{"compound": "Cu8Al", "space_group": "I4/mmm", "method": "r2SCAN with the coupling to phonons", "Sommerfeld coefficient γ (r2SCAN, SOC-corrected where applicable) [mJ/(mol K²)]": 7.34}
{"compound": "AlB2", "space_group": "P6/mmm", "method": "r2SCAN with the coupling to phonons", "Sommerfeld coefficient γ (r2SCAN, SOC-corrected where applicable) [mJ/(mol K²)]": 1.22}